DFT results

trigonal K3H2Br [P-3m1, No. 164]
functional: PBEsol+D3(BJ)-ATM
arithmetic mean of the Voigt and Reuss shear moduli: 10.25 GPa
E_Hill: 25.28 GPa
elastic stiffness constant C11: 27.67 GPa
elastic stiffness constant C12: 9.27 GPa
elastic stiffness constant C13: 10.71 GPa

Eu6NbO12 [R-3]
functional: DFT-HSE06
calculated VBM–CBM gap: 0.0 eV

orthorhombic BaYCuTeS2 [Cmcm, No. 63]
functional: r2SCAN+rVV10
ΔE(VB1–VB2): 0.20 eV

monoclinic HfO2, O monovacancy adjacent to Al at the Hf position
functional: DFT-HSE06
remark: at or just beyond a band edge in HSE06
(2-/3-) level relative to the valence band maximum: 5.79 eV
(2-/3-) level's depth below the conduction band minimum: -0.10 eV

Nb2SnC MAX phase [P6_3/mmc, No. 194]
functional: DFT-r2SCAN
average linear thermal expansion coefficient at 100 K: 4.7 10⁻⁶/K
average linear thermal expansion coefficient at 200 K: 6.8 10⁻⁶/K
average linear thermal expansion coefficient at room temperature: 7.6 10⁻⁶/K
average linear thermal expansion coefficient at 400 K: 8.0 10⁻⁶/K
average linear thermal expansion coefficient at 500 K: 8.2 10⁻⁶/K
average linear thermal expansion coefficient at 700 K: 8.4 10⁻⁶/K
experiment: linear thermal expansion coefficient = 7.8 10⁻⁶/K (211 MAX phase, polycrystal, dilatometry)

trigonal NaAlPH [P3m1, No. 156]
functional: r2SCAN+rVV10
mean atomic volume: 17 Å3/atom

Ba2PaBr8 [C2/m]
functional: DFT-HSE06
calculated minimum vertical gap between the valence and conduction bands: 3.19 eV

TeSe2 [P21]
functional: r2SCAN+rVV10 shifted to the HSE06 gap
long-wavelength index of refraction: 3.38
clamped-ion dielectric permittivity ε(∞): 11.4
real part of the complex refractive index at 589 nm: 4.18
optical birefringence (λ → ∞): 0.710
birefringence value (Δn) at λ = 589 nm: 1.024
direct optical absorption onset E_onset at 1 μm⁻¹: 1.67 eV

orthorhombic Li2Hg8In3 [Cmmm, No. 65]
functional: DFT-r2SCAN
density of states at the Fermi level with spin-orbit coupling: 0.35 per eV per atom

trigonal BaEu(OH)2Cl2 [P3m1, No. 156]
functional: DFT-r2SCAN
depth of the opposite-spin VBM below the overall VBM: 4.76 eV
spin splitting between the conduction band edges: 0.16 eV

tetragonal Li4Sr4Bi3Sb [I4mm, No. 107], [100] axis strained uniaxially by -0.75%
functional: GW (G₀W₀@r2SCAN)
calculated VBM–CBM gap: 1.5 eV

rhombohedral Ti3Ni20P6 [R3m, No. 160]
functional: DFT-r2SCAN
calculated density: 7.49 g cm⁻³
signed distance to the hull of all other phases (positive above): 60 meV atom⁻¹
cohesive energy Ec: 4.88 eV atom⁻¹
N(EF): 0.66 per eV per atom